Calculated properties

| Formula | Symmetry | System | Functional | Remark | E_form [eV atom⁻¹] | experiment |
|---|---|---|---|---|---|---|
| monoclinic Mg2Sc2Pd3Pt9 | Cm | ordered Cm structure with 42% unlike-atom pairs | DFT-HSE06 | doubtful: it includes the strain energy of another functional's geometry | -0.9 | - |
| Ti5Ir | Cmmm | - | DFT-r2SCAN | - | -0.4 | - |
| orthorhombic NbW5 | Cmmm | - | DFT-r2SCAN | - | -0.1 | - |
| hexagonal Hf4C2TeSe | P-6m2 | - | DFT-r2SCAN | - | -1.1 | - |
| cubic ZrO2 | P-43m | - | DFT-r2SCAN | - | -3.7 | ZrO2 (monoclinic, P21/c): formation enthalpy = -1080 kJ/mol, or -3.73 eV/atom (298 K) |
| hexagonal Ni7Pd2 | P-62m | - | DFT-PBEsol | - | 0.1 | - |
| tetragonal RbPrTe4 | P4/nbm | - | DFT-r2SCAN | - | -1.2 | - |
| hexagonal Zr5Al3P | P63/mcm | - | DFT-r2SCAN | - | -0.7 | - |
| Ba2MgTaO6 | Fm-3m | - | DFT-r2SCAN | - | -3.0 | - |
| AgAsSe3 | P21/c | - | r2SCAN+rVV10 | - | -0.1 | - |
| Zr4CuPdAs6 | I-42m | - | PET-OMat-S (machine-learned potential) | - | -0.8 | - |
| trigonal Sc2NCl2 | P-3m1 | - | vdW-DF3-opt2 | - | -2.2 | - |
| orthorhombic Lu3HgSn6 | Cmmm | - | r2SCAN+rVV10 | - | -0.5 | - |
| trigonal MgSnSe2 | P-3m1 | - | DFT-HSE06 | - | -0.8 | - |
| Y4Mg3Pt2 | P2/m | - | DFT-r2SCAN | - | -0.7 | - |
| monoclinic Cu2SiSeS2 | Cc | - | PET-OMAD-S (machine-learned potential) | - | -0.4 | - |
| orthorhombic Ta2CN | Amm2 | - | vdW-DF-cx | - | -0.8 | - |
| rhombohedral V4MoSe10 | R3m | - | r2SCAN+rVV10 | - | -0.8 | - |
| rhombohedral Ba2CdTeO6 | R-3 | - | DFT-PBEsol | - | -2.0 | - |
| tetragonal TaCoGe | P4222 | - | DFT-r2SCAN | - | 0.0 | - |
| orthorhombic Ti5Rh | Cmmm | - | DFT-r2SCAN | - | -0.3 | - |
| trigonal BaFeSbO6 | P312 | FM state | DFT-PBEsol | - | -1.8 | - |
| monoclinic BiAuHfTe4 | C2/m | - | r2SCAN+rVV10 | - | -0.4 | - |
| tetragonal Rh2TaSi | I4/mmm | - | DFT-r2SCAN | - | -0.7 | - |